Calculated properties

Crystal & Symmetry & Theory & Result \\
\hline
C14 HfAl$_{2}$ & P6$_{3}$/mmc & r2SCAN meta-GGA & cell volume V (Z = 4) 204.4 Å³; volume per atom 17.03 Å³ \\
SnPtS$_{4}$ & P2/m & PET-OMat-S+D3(BJ) (machine-learned potential) & unit-cell volume 119.1 Å³; number of formula units Z 1 \\
RbCrP2SeS6 & C2 & r2SCAN+rVV10 & cell volume V 539.0 Å³; number of atoms in the cell 22 \\
Y$_{3}$Ru$_{2}$Pb & P4/mmm & PET-OMat-S (machine-learned potential) & cell volume V (6 atoms) 137.0 Å³; volume per atom 22.84 Å³ \\
TlTi2F7 & I4/mmm & r2SCAN meta-GGA & unit cell volume (20 atoms) 267.2 Å³; volume per atom 13.36 Å³ \\
MgNi$_{2}$O$_{4}$ & Pmma & r2SCAN+U & unit-cell volume (Z = 2) 139.4 Å³ \\
K$_{2}$BrClF$_{2}$ & Fmm2 & r2SCAN meta-GGA & unit cell volume 548.3 Å³; number of formula units Z 4 \\
Th2O2SeS & P4mm & r2SCAN meta-GGA & conventional cell volume (Z = 1) 111.5 Å³; volume per atom 18.59 Å³ \\
Nb$_{3}$ZnIn$_{2}$ & P4/mmm & GGA-PBEsol & cell volume (Z = 1) 106.7 Å³ \\
Mg2MnGa3 & R-3m & GGA-PBEsol & cell volume V (hexagonal axes, Z = 3) 291.6 Å³; volume per atom 16.20 Å³ \\
Ni$_{3}$Ga$_{2}$Ge & P6/mmm & r2SCAN meta-GGA & unit-cell volume 83.22 Å³; number of formula units Z 1 \\
SrCaBiI & R$\bar{3}$m & r2SCAN+rVV10 & unit cell volume (hexagonal axes) 970.8 Å³; number of formula units Z 6 \\